Q: What does HSE give for ordered K<sub>1.5</sub>Rb<sub>0.5</sub>Sn<sub>0.5</sub>Ge<sub>0.5</sub>As<sub>2</sub> in No. 1?
A: The unit-cell volume (10 atoms) is 335.0 Å³.

Task: estimate the r²SCAN result for HfAuBe in P63/mmc.
Answer: conventional cell volume 95.76 Å³ and number of formula units Z 2

Task: estimate the GGA-PBEsol result for NbCo6Ti5 in Cmmm.
Answer: conventional cell volume 310.5 Å³ and number of atoms in the cell 24

Q: What does r²SCAN give for HfZrIr2Ni2 in Pm?
A: The unit cell volume is 94.32 Å³ and the number of formula units Z is 1.

Task: estimate the r²SCAN result for Ti<sub>6</sub>ZnSb<sub>2</sub> in No. 189.
Answer: unit cell volume 161.5 Å³ and number of formula units Z 1

Task: estimate the r²SCAN result for InAlS<sub>3</sub> in No. 161.
Answer: unit-cell volume (hexagonal axes, Z = 6) 584.9 Å³ and volume per atom 19.50 Å³

Q: What does N12 give for KIn<sub>6</sub> in No. 221?
A: The cell volume (7 atoms) is 330.8 Å³ and the volume per atom is 47.26 Å³.

Task: estimate the GGA-PBE result for Na<sub>5</sub>MgSiAs in No. 51.
Answer: conventional cell volume (16 atoms) 398.6 Å³